Computed values

## DyScSb in No. 129
r2SCAN+rVV10 results
imaginary part of the interband dielectric function at 3 eV: 12
imaginary part of the interband dielectric function at 5 eV: 8.1